Computed values

With HSE06, we obtain for a copper-on-zinc substitution (CuZn) in monoclinic Zn3O(SO4)2 (P21/m) (site 2a at 0 0 0) a (+/0) CTL above the VBM of 0.04 eV, a (+/0) CTL below the CBM of 5.58 eV, a (0/−) CTL above the VBM of 3.78 eV and a (0/−) CTL below the CBM of 1.84 eV. Calculations on GaN (R3m) (at 7.5 GPa) with r2SCAN+D4 yield an average ε∞ of 5.325, an orientationally averaged refractive index in the long-wavelength limit of 2.308 and a linear birefringence (e-ray index minus o-ray index) of 0.015. In the lab, GaN (wurtzite, P63mc) at ambient pressure shows an electronic permittivity of 5.2 (averaged over three Cartesian directions) and a refractive index of 2.5 (298 K, near band gap energy). With HSE06, we obtain for a (20-1)-oriented surface of monoclinic Y4TiO4Se4 (C2/m) (Se termination above Y, from the bulk band edges) a surface electron affinity of 4.91 eV. With r2SCAN+rVV10, we obtain for monoclinic C16H6S6 (C2/c) an E_hull of 229 meV/atom, a crystal binding energy relative to isolated atoms of 5.41 eV/atom and a volumetric mass density of 1.86 g/cc. Calculations on trigonal Ba9Pt2Au4 (P-3c1) with r2SCAN yield a N(EF) with SOC of 0.63 per eV per atom. With PBEsol+D3, we obtain for orthorhombic GeSeTe (Pmm2) a density of electronic states g(E) within roughly 0.2 eV on either side of the Fermi level of 0.321 states/eV per atom and a mean Fermi velocity ⟨vF⟩ of 5.134 10⁵ m/s. Calculations on monoclinic TiPtO4 (P2/m) with rev-vdW-DF2 yield a volumetric mass density of 7.851 g/cc, an average nearest-neighbor distance ⟨dNN⟩ of 1.978 Å, a unit-cell parameter a of 4.558 Å, a cell parameter along the b axis of 3.086 Å, a c of 4.615 Å and a ∠(a, c) of the conventional cell of 90.47 °. With r2SCAN, we obtain for CrRhIr3 (Cm) a chromium 3d occupation number per atom of 4.9, a centroid of the occupied Cr 3d PDOS (EF = 0) of -2.27 eV, a rhodium 4d occupation number per atom of 8.2, a centroid of the occupied Rh 4d PDOS (EF = 0) of -3.36 eV, an iridium 5d occupation number per atom of 7.8 and a centroid of the occupied Ir 5d PDOS (EF = 0) of -3.68 eV.